Calculated properties

Formula & Space group & Theory & R2SCAN gap without the coupling [eV] \\
\hline
Ca$_{2}$PtO$_{4}$ & Pbam & r²SCAN & 1.41 \\
CsBaRhF6 & F-43m & r²SCAN & 2.77 \\